Computed values

| crystal | symmetry | functional | NN C–H separation [Å] | shortest C–C distance [Å] | NN C–F separation [Å] | NN C–P separation [Å] | NN P–Se separation [Å] |
|---|---|---|---|---|---|---|---|
| triclinic C9H14F5PSe | P-1 | r2SCAN+rVV10 | 1.09 | 1.34 | 1.34 | 1.84 | 2.10 |